DFT results

compound  symmetry  theory  result
C12H16N2O2S  P-1, no. 2  r²SCAN+rVV10  hole effective mass at 7° from [10−1] 1.3 m_e; effective hole mass along a direction 9 degrees from the crystallographic b axis 9.9 m_e; hole effective mass at 23° from [111] 29 m_e
silver copper plutonium oxide (Ag3Cu2PuO6)  C2/m, no. 12  r2SCAN meta-GGA  effective hole mass along a direction 7° from the a axis 3.1 m_e; m_h* along b 3.7 m_e; hole effective mass at 7° from the normal to the ab plane 11 m_e
C4H2F2N2O3  P212121  r²SCAN+rVV10  effective hole mass along the crystallographic c axis 7.3 m_e; m_h* along b 8.0 m_e; a-axis hole mass m_h,a 28 m_e
potassium calcium vanadium oxide (K3CaV2O8)  C2/m, no. 12  r2SCAN meta-GGA  m_h* along b 3.0 m_e; effective hole mass along a direction 15° from the a axis 5.3 m_e; hole effective mass at 15° from the normal to the ab plane 21 m_e
cesium lanthanum yttrium selenide (Cs3La2YSe6)  C2/m, no. 12  r²SCAN+rVV10  a-axis hole mass m_h,a 0.76 m_e; m_h* along b 0.78 m_e; hole effective mass m_h* normal to the (001) plane 3.8 m_e
sodium indium uranium bromide (Na2InUBr8)  P2/m, no. 10  r²SCAN+U  m_h* along b 42 m_e
Na2PaNpN4  P2/m  r2SCAN meta-GGA  m_h* along b 3.7 m_e; a-axis hole mass m_h,a 12 m_e
H4NNiSe4W  P1, no. 1  r²SCAN+rVV10  m* of holes at 20° from the c-axis 1.3 m_e; hole effective mass at 20° from [11−1] 1.7 m_e; hole effective mass at 23° from [1−1−1] 8.2 m_e
barium germanate  P-62m, no. 189  r2SCAN meta-GGA  m_h (∥ ab) 15 m_e; effective hole mass along the crystallographic c axis 0.97 m_e
copper indium tin selenide (CuInSnSe4)  I-4, no. 82  r²SCAN+rVV10  m_h (∥ ab) 0.69 m_e; effective hole mass along the crystallographic c axis 0.97 m_e
Cl6HRu  C2/m, no. 12  r²SCAN+rVV10  hole effective mass at 3° from [101] 1.9 m_e; m_h* along b 2.1 m_e; hole effective mass at 2° from [10−1] 13 m_e
inverse spinel magnesium indium oxide  Imma, no. 74  r2SCAN meta-GGA  effective hole mass along the crystallographic c axis 2.1 m_e; m_h* along b 4.3 m_e; a-axis hole mass m_h,a 4.4 m_e
Br3Gd2N  P-1, no. 2  r²SCAN+rVV10  hole effective mass along [101] 1.0 m_e; hole effective mass at 7° from the normal to the ac plane 24 m_e
barium manganese nitride (Ba4MnN4)  P-1, no. 2  r2SCAN meta-GGA  effective hole mass along a direction 9° from the a axis 1.4 m_e; hole effective mass at 17° from [111] 3.1 m_e; hole effective mass at 17° from [01−1] 9.7 m_e
sodium protactinium fluoride (Na4PaF10)  P4/m, no. 83  r2SCAN meta-GGA  m_h (∥ ab) 14 m_e; effective hole mass along the crystallographic c axis 3.8 m_e
C18H16N4O  C2/c, no. 15  r²SCAN+rVV10  hole effective mass at 20° from [10−1] 1.4 m_e; hole effective mass at 28° from [101] 10 m_e; m_h* along b 26 m_e
AsCeMnO  P4/nmm, no. 129  r2SCAN meta-GGA  m_h (∥ ab) 6.7 m_e
SrAl3CmO7  Cmm2  r2SCAN meta-GGA  effective hole mass along the crystallographic c axis 27 m_e; a-axis hole mass m_h,a 36 m_e; m_h* along b 36 m_e
lithium manganese tantalum oxide (Li3MnTaO6)  C2, no. 5  r²SCAN+U  m_h* along b 2.5 m_e; hole effective mass at 18° from the normal to the ab plane 2.7 m_e; effective hole mass along a direction 18° from the a axis 6.8 m_e
platinum(IV) oxide  R-3m, no. 166  r²SCAN+rVV10  m_h (∥ ab) 4.4 m_e; effective hole mass along the crystallographic c axis 2.1 m_e
wurtzite beryllium sulphide  -  r2SCAN meta-GGA  m_h (∥ ab) 0.84 m_e; effective hole mass along the crystallographic c axis 1.4 m_e
manganese oxide (Mn5O8)  R-3m, no. 166  r²SCAN+U  m_h (∥ ab) 1.1 m_e; effective hole mass along the crystallographic c axis 3.5 m_e
CuHgPtO4  Imma  r2SCAN meta-GGA  a-axis hole mass m_h,a 2.4 m_e; effective hole mass along the crystallographic c axis 3.1 m_e; m_h* along b 3.9 m_e
C10H32CoN6O16S2  P-1, no. 2  r²SCAN+U+rVV10  effective hole mass along a direction 2° from the a axis 15 m_e